Compound; Symmetry; Method; Result
Mn2 Mo1 Ni1 O6; R3; MACE-MPA-0 (machine-learned potential); "unit cell volume (hexagonal axes) 341.3 Å³; number of formula units Z 3"
Cd2Hg3S3Se2; R3m; DFT-LDA; unit cell volume (hexagonal axes, 30 atoms) 777.4 Å³
Lu1 S4 Sc2; C2/m; vdW-DF2; "cell volume 315.2 Å³; number of formula units Z 2"
LaAc2P3; Immm; r2SCAN+rVV10; "unit-cell volume (12 atoms) 359.6 Å³; volume per atom 29.97 Å³"
Ag1 As1 Se1; P3̄m1; r2SCAN meta-GGA; "volume of the conventional unit cell 154.6 Å³; number of atoms in the cell 6"
Cd3 Hg1 S1 Te4 Zn1; P1; Stillinger-Weber (force field); "unit cell volume 306.8 Å³; number of formula units Z 1; volume per atom 30.68 Å³"
B1 Li3 O7 Si1 Sn1; P2₁/m; r2SCAN meta-GGA; unit cell volume (26 atoms) 277.4 Å³
Ni1 Ti2; I4/mmm; DFT (PBEsol); "cell volume V 84.70 Å³; number of atoms in the cell 6; volume per atom 14.12 Å³"
Hf1 N5 Nb2 Ta1 Zr1; Imm2; r2SCAN meta-GGA; "unit cell volume 223.0 Å³; number of formula units Z 2"
O4 Ta1 V1; Cmmm; DFT (PBE); "cell volume 135.4 Å³; number of atoms in the cell 12; volume per atom 11.29 Å³"
Ba3SrMg2Si4O14; Cm; rigid-ion Morse (force field); "cell volume 740.2 Å³; number of formula units Z 2"
V4Fe3Si; Fmm2; r2SCAN meta-GGA; unit cell volume (64 atoms) 793.6 Å³